Simulation summary

A slab model of the (100) surface of Mo₄W₅ (ca. 9 Å thick, outermost tungsten exchanged for tantalum) was studied in HSE06 (remark: doubtful), where its density of electronic states g(E) within roughly 0.2 eV on either side of the Fermi level equals 0.568 states/eV per atom.

Within r²SCAN+rVV10 shifted to the HSE06 gap, C₃₆H₃₆Fe₂O₂S₂Sn (space group #1) is found to have a static refractive index n(0) of 1.80, an electronic contribution to the dielectric constant of 3.24, a 589 nm refractive index of 1.83, a long-wavelength refractive-index anisotropy of 0.129, a birefringence (λ = 589 nm) of 0.146 and a V-number of 32.

Within r²SCAN+rVV10, the orthorhombic Si₂CN₄(100)/cubic Ir(111) interface (remark: this method missed its lab check) is found to have an out-of-plane static dielectric constant of the film material (bulk value) of 5.17 and a high-frequency relative permittivity ε∞ of the film's bulk crystal along the interface normal of 2.85.

UOBr₃ (space group #136) (T = 300 K) was studied in r²SCAN+rVV10, where its lattice thermal conductivity along [001] equals 5.0 W/m-K.